{"formula": "MnNi₄In", "sg": "F4̄3m, No. 216", "xc": "DFT-r2SCAN", "unscreened Drude plasma energy [eV]": 5.38, "position of the lowest plasmon resonance [eV]": 12.29, "plasmonic quality factor −ε1/ε2 at 633 nm": 0.40, "fraction of incident sunlight absorbed by an opaque specimen [%]": 34, "visible light transmittance of a 10 nm film [%]": 26, "average interband ε₂ between 800 and 2500 nm": 38}
{"formula": "TiWCr", "sg": "I4mm, No. 107", "xc": "DFT-r2SCAN", "unscreened Drude plasma energy [eV]": 5.48, "lowest of the three principal unscreened plasma energies [eV]": 3.82, "position of the lowest plasmon resonance [eV]": 12.23, "fraction of incident sunlight absorbed by an opaque specimen [%]": 39, "visible light transmittance of a 10 nm film [%]": 14, "hyperbolic spectral bandwidth Δ(ħω) [eV]": 0.00}
{"formula": "TaMo₃", "sg": "Imma, No. 74", "xc": "DFT-r2SCAN", "unscreened Drude plasma energy [eV]": 6.50, "lowest of the three principal unscreened plasma energies [eV]": 5.58, "position of the lowest plasmon resonance [eV]": 11.10, "plasmonic quality factor −ε1/ε2 at 633 nm": 0.08, "fraction of incident sunlight absorbed by an opaque specimen [%]": 35, "visible light transmittance of a 10 nm film [%]": 16}
{"formula": "Ba₃RhAg", "sg": "P2₁/m, No. 11", "xc": "DFT-r2SCAN", "unscreened Drude plasma energy [eV]": 2.03, "lowest of the three principal unscreened plasma energies [eV]": 1.63, "position of the lowest plasmon resonance [eV]": 8.12, "fraction of incident sunlight absorbed by an opaque specimen [%]": 54, "visible light transmittance of a 10 nm film [%]": 37, "hyperbolic spectral bandwidth Δ(ħω) [eV]": 0.00}
{"formula": "YCuIn₂", "sg": "I4/mmm, No. 139", "xc": "DFT-r2SCAN", "unscreened Drude plasma energy [eV]": 4.78, "lowest of the three principal unscreened plasma energies [eV]": 3.51, "position of the lowest plasmon resonance [eV]": 12.13, "plasmonic quality factor −ε1/ε2 at 633 nm": 0.20, "fraction of incident sunlight absorbed by an opaque specimen [%]": 35, "visible light transmittance of a 10 nm film [%]": 19}
{"formula": "ScMnAl5", "sg": "P4/mmm", "xc": "DFT-r2SCAN", "unscreened Drude plasma energy [eV]": 3.50, "lowest of the three principal unscreened plasma energies [eV]": 3.35, "position of the lowest plasmon resonance [eV]": 16.01, "plasmonic quality factor −ε1/ε2 at 633 nm": 0.06, "fraction of incident sunlight absorbed by an opaque specimen [%]": 41, "visible light transmittance of a 10 nm film [%]": 22}
{"formula": "Fe2RuGa", "sg": "F-43m", "xc": "DFT-r2SCAN", "unscreened Drude plasma energy [eV]": 4.65, "position of the lowest plasmon resonance [eV]": 9.38, "fraction of incident sunlight absorbed by an opaque specimen [%]": 43, "visible light transmittance of a 10 nm film [%]": 16, "average interband ε₂ between 800 and 2500 nm": 23}
{"formula": "Mo₃Zn₃N", "sg": "Fd3̄m, No. 227", "xc": "DFT-r2SCAN", "unscreened Drude plasma energy [eV]": 2.42, "position of the lowest plasmon resonance [eV]": 17.28, "fraction of incident sunlight absorbed by an opaque specimen [%]": 44, "visible light transmittance of a 10 nm film [%]": 14, "average interband ε₂ between 800 and 2500 nm": 27}
{"formula": "Ba₂PtS₃", "sg": "Immm, No. 71", "xc": "r2SCAN+rVV10", "unscreened Drude plasma energy [eV]": 2.73, "lowest of the three principal unscreened plasma energies [eV]": 0.32, "position of the lowest plasmon resonance [eV]": 11.22, "fraction of incident sunlight absorbed by an opaque specimen [%]": 71, "visible light transmittance of a 10 nm film [%]": 78, "hyperbolic spectral bandwidth Δ(ħω) [eV]": 0.93}
{"formula": "Y₃RuZn₂", "sg": "P4/mmm, No. 123", "xc": "DFT-r2SCAN", "unscreened Drude plasma energy [eV]": 4.67, "lowest of the three principal unscreened plasma energies [eV]": 4.33, "position of the lowest plasmon resonance [eV]": 12.95, "fraction of incident sunlight absorbed by an opaque specimen [%]": 46, "visible light transmittance of a 10 nm film [%]": 26, "hyperbolic spectral bandwidth Δ(ħω) [eV]": 0.00}
{"formula": "CeAm₂O₆", "sg": "P3̄m1, No. 164", "xc": "DFT-r2SCAN", "unscreened Drude plasma energy [eV]": 1.91, "lowest of the three principal unscreened plasma energies [eV]": 0.47, "position of the lowest plasmon resonance [eV]": 15.25, "fraction of incident sunlight absorbed by an opaque specimen [%]": 76, "visible light transmittance of a 10 nm film [%]": 83, "hyperbolic spectral bandwidth Δ(ħω) [eV]": 0.00}
{"formula": "Fe15Pd", "sg": "Pm-3m", "xc": "DFT-r2SCAN", "unscreened Drude plasma energy [eV]": 5.85, "position of the lowest plasmon resonance [eV]": 8.93, "plasmonic quality factor −ε1/ε2 at 633 nm": 0.13, "fraction of incident sunlight absorbed by an opaque specimen [%]": 38, "visible light transmittance of a 10 nm film [%]": 25, "average interband ε₂ between 800 and 2500 nm": 23}
{"formula": "CaNiAs", "sg": "I4₁md, No. 109", "xc": "DFT-r2SCAN", "unscreened Drude plasma energy [eV]": 3.78, "position of the lowest plasmon resonance [eV]": 14.72, "plasmonic quality factor −ε1/ε2 at 633 nm": 0.56, "fraction of incident sunlight absorbed by an opaque specimen [%]": 50, "visible light transmittance of a 10 nm film [%]": 45, "hyperbolic spectral bandwidth Δ(ħω) [eV]": 0.00}
{"formula": "KRhP", "sg": "P4/nmm, No. 129", "xc": "r2SCAN+rVV10", "unscreened Drude plasma energy [eV]": 3.04, "lowest of the three principal unscreened plasma energies [eV]": 0.81, "position of the lowest plasmon resonance [eV]": 5.91, "fraction of incident sunlight absorbed by an opaque specimen [%]": 61, "visible light transmittance of a 10 nm film [%]": 56, "hyperbolic spectral bandwidth Δ(ħω) [eV]": 0.35}
{"formula": "ScTi4Rh5", "sg": "P4/mmm", "xc": "DFT-r2SCAN", "unscreened Drude plasma energy [eV]": 4.12, "lowest of the three principal unscreened plasma energies [eV]": 3.57, "position of the lowest plasmon resonance [eV]": 10.91, "fraction of incident sunlight absorbed by an opaque specimen [%]": 44, "visible light transmittance of a 10 nm film [%]": 30, "hyperbolic spectral bandwidth Δ(ħω) [eV]": 0.00}
{"formula": "LaCu₄Zn", "sg": "F4̄3m, No. 216", "xc": "DFT-r2SCAN", "unscreened Drude plasma energy [eV]": 4.22, "position of the lowest plasmon resonance [eV]": 11.97, "plasmonic quality factor −ε1/ε2 at 633 nm": 0.11, "fraction of incident sunlight absorbed by an opaque specimen [%]": 40, "visible light transmittance of a 10 nm film [%]": 19, "average interband ε₂ between 800 and 2500 nm": 33}